First-principles data

TlTaS3 [Pnma] by vdW-DF3-opt2 => unit cell volume 457.8 Å³, number of atoms in the cell 20